Simulation summary

ScNbFe2CoSi (space group Cmc21) / revTPSS / maximum magnetic moment on an individual atom 1.65 μB / magnetic polarization J 0.00 T / Fermi-level spin polarization magnitude 0.00 % / lowest energy among non-FM spin configurations, referenced to FM -12 meV per magnetic atom
CaY<sub>2</sub>Sb<sub>2</sub> (space group P4/mbm) / r²SCAN+rVV10 / elastic modulus c<sub>11</sub> 112 GPa / elastic modulus c<sub>12</sub> 30.2 GPa / elastic modulus c<sub>13</sub> 36.5 GPa / elastic modulus c<sub>33</sub> 123 GPa / elastic modulus c<sub>44</sub> 39.9 GPa / elastic modulus c<sub>66</sub> 48.0 GPa
HfO2 (space group Pca21), F on O's site next to a vacancy of Hf / DFT-r2SCAN (remark: F_O–v_Hf can rearrange into a lower defect) / (-1/-3) CTL above the VBM 0.84 eV
Rb<sub>2</sub>Ag<sub>2</sub>SrI<sub>6</sub> (space group C2/m) / r²SCAN+rVV10 / principal EFG component V<sub>zz</sub> at the Rb site -0.99 ×10²¹ V/m² / EFG asymmetry parameter η at the Rb site 0.10 / magnitude of the Rb quadrupole coupling constant 3.18 MHz / Rb NQR frequency ν<sub>NQR</sub> (highest line) 1.59 MHz / principal EFG component V<sub>zz</sub> at the Ag site 12.7 ×10²¹ V/m² / EFG asymmetry parameter η at the Ag site 0.32
Hf<sub>2</sub>TaCo (space group P4/mmm) / DFT-r2SCAN / bare plasma frequency ω<sub>pl</sub> 4.45 eV / r.m.s. Fermi speed 4.15 ×10⁵ m/s / ρ<sub>0</sub> × λ 11.6 ×10⁻¹⁶ Ω m² / plasma frequency along the direction where it is lowest 3.00 eV / largest principal value of ω<sub>p</sub> 5.02 eV / ρ × λ (best axis) 9.21 ×10⁻¹⁶ Ω m²
chromium dihydride (space group I4/mmm) / DFT-r2SCAN / average interband contribution to Im(ε) in the 800–2500 nm range 19
Rb<sub>2</sub>LiInBi<sub>2</sub> (space group Ibam) / r²SCAN+rVV10 / principal EFG component V<sub>zz</sub> at the Bi site -52.2 ×10²¹ V/m² / EFG asymmetry parameter η at the Bi site 0.23 / magnitude of the Bi quadrupole coupling constant 533 MHz / Bi NQR frequency ν<sub>NQR</sub> (highest line) 88.4 MHz
Sr<sub>2</sub>Ag<sub>2</sub>PSb (space group P-6m2) / HSE12 / volume 26.1 Å^3/atom
Bi<sub>3</sub>SbO<sub>7</sub> (space group P-1), nitrogen-for-oxygen substitution (NO), on the 2i (0.09, 0.93, 0.27) site / r²SCAN with HSE06 band edges / number of singly occupied orbitals in the +1 charge state 0.00 / number of singly occupied orbitals in the 0 charge state 1 / number of singly occupied orbitals in the -1 charge state 0.00
AgV<sub>3</sub>O<sub>8</sub> (space group C2/m) / r²SCAN + SOC / energy separation of the spin-split valence bands 0.00 meV / valence-band spin-splitting strength α<sub>v</sub> 0.00 eV Å / energy separation of the spin-split conduction bands 0.00 meV / spin-splitting strength α in the conduction band 0.00 eV Å
amorphous Ta–La–O (19.1 at.% Ta, 13.3 at.% La and 67.6 at.% O) / r²SCAN+rVV10 (remark: a learned potential made the glass; this method failed its lab check; its conductivities tend to be low) / AF thermal conductivity at 100 K 0.365 W/(m K) / AF thermal conductivity at 150 K 0.482 W/(m K) / AF thermal conductivity at 200 K 0.569 W/(m K) / AF thermal conductivity at 250 K 0.632 W/(m K) / AF thermal conductivity at 400 K 0.735 W/(m K) / AF thermal conductivity at 500 K 0.767 W/(m K)
LiInSi<sub>2</sub>O<sub>6</sub> pyroxene / DFT-HSE06 / magnetic moment 0.00 Bohr magnetons per atom
ordered Bi<sub>2</sub>S<sub>0.5</sub>Se<sub>2.5</sub> (space group Cm) / GFN1-xTB (tight binding) / compression modulus 45 GPa
Sr<sub>6</sub>SnO<sub>8</sub> (space group Fm-3m), dysprosium-for-strontium substitution (DySr), under the most favorable growth conditions for the defect / r²SCAN with HSE06 band edges (remark: further charges may be stable) / E<sub>f</sub>(q = +1, E<sub>F</sub> = E<sub>VBM</sub>) -2.43 eV / E<sub>f</sub>(q = -1, E<sub>F</sub> = E<sub>VBM</sub>) 5.56 eV
Sr3CaMn2O5S2 (space group I-4m2), at 600 K / DFT-r2SCAN / lattice thermal conductivity (k<sub>L</sub>) 2.2 W/(m K) / lattice thermal conductivity without isotope scattering 2.2 W/(m K) / phonon thermal conductivity for a grain size of 100 nm 1.9 W/(m K) / phonon thermal diffusivity D<sub>ph</sub> 0.91 mm²/s / volumetric heat capacity at constant volume 2.39 MJ/(m³ K) / specific-heat-weighted anharmonic phonon linewidth in percent of frequency 6.4
LiTlO2 (space group I41/amd) / r²SCAN shifted to the HSE06 gap / calculated absorption onset energy minus bandgap 1.29 eV / photon energy at which the direct absorption coefficient reaches 10 μm⁻¹ 2.83 eV / direct absorption coefficient at 589 nm 0.00 per μm / ideal solar conversion efficiency of a 0.5 micron thick PV cell without phonon-assisted absorption 4.7 %
CsKV<sub>2</sub>N<sub>4</sub> (space group F-43m) / DFT-PBEsol / volume 17.5 Å^3/atom
OsTlO<sub>3</sub> (space group R-3) / HSE12 / calculated band gap 0.33 eV
Fe<sub>3</sub>Zn<sub>10</sub> (space group Fmm2) / DFT-r2SCAN / volume 13.6 Å^3/atom
BeZnSi<sub>2</sub>Sb<sub>4</sub> (space group I-4) / DFT-r2SCAN / volume 26.0 Å^3/atom
triclinic Ag4TeSeS6 (space group P1) / HSE12 / calculated E<sub>g</sub> (direct) 2.590 eV / median energy of optical excitations 5.871 eV
SrBiS<sub>2</sub>Cl (space group C2/m) / SCAN+rVV10 / calculated E<sub>g</sub> (direct) 2.175 eV
MgNiCuZn (space group F-43m), at 10 GPa / TM / density of electronic states g(E) within roughly 0.2 eV on either side of the Fermi level 0.394 states/eV per atom / ⟨v<sub>F</sub>⟩ 8.071 10⁵ m/s
Fe<sub>2</sub>CoNiGe<sub>8</sub> (space group Immm) / DFT-r2SCAN / calculated band gap 0.00 eV
Ag<sub>2</sub>NaInI<sub>4</sub> (space group P2/m) / DFT-PBEsol / Debye temperature from elastic constants 126.7 K
NbFe<sub>3</sub>Ni<sub>12</sub> (space group P4/mmm) / DFT-r2SCAN (remark: the magnetic order is undecided) / magnetic moment 0.00 Bohr magnetons per atom
Ni<sub>3</sub>Cr<sub>2</sub>O<sub>8</sub> (space group C222<sub>1</sub>) / r²SCAN+U / Ni root mean square displacement (1D RMSD) at 298 K 0.069 angstrom / Cr root mean square displacement (1D RMSD) at 298 K 0.061 angstrom / O root mean square displacement (1D RMSD) at 298 K 0.078 angstrom
Re<sub>6</sub>RuOs (space group Pmm2) / DFT-r2SCAN / TDDFT absorption depth at 30.4 nm 33.0 nm / TDDFT absorption depth at 58.4 nm 3.9 nm / 30.4 nm reflectivity calculated with time-dependent DFT 0.39 % / 58.4 nm reflectivity calculated with time-dependent DFT 47.7 %
LaIr<sub>5</sub>P<sub>2</sub> (space group Immm) / DFT-r2SCAN / imaginary part of the dielectric constant due to interband transitions at 3 eV 18 / imaginary part of the dielectric constant due to interband transitions at 5 eV 9.6
C<sub>6</sub>H<sub>5</sub>AlO<sub>6</sub>P<sub>2</sub> (space group P2<sub>1</sub>/c) / r²SCAN+rVV10 / conduction-band effective mass 6.60 m_e
VIrGa (space group Cmcm) / DFT-r2SCAN / shortest V–V distance 2.51 angstrom / shortest Ir–Ga distance 2.55 angstrom
ZrSi2-type hafnium disilicide / SOGGA / density of electronic states g(E) within roughly 0.2 eV on either side of the Fermi level 0.230 states/eV per atom